## La3SbN [Pm-3m]
r2SCAN+rVV10 results
unit cell volume (5 atoms): 129.4 Å³
volume per atom: 25.88 Å³

## LiZn2BS4 [Pmc21]
r2SCAN meta-GGA results
unit cell volume (32 atoms): 553.6 Å³

## Ga₂NSb [Pmc2₁]
HSE06 hybrid DFT results
unit cell volume: 149.4 Å³
number of formula units Z: 2

## hafnium zirconate (HfZrO₄) [P2₁/c]
DFT (PBEsol) results
unit cell volume (12 atoms): 151.1 Å³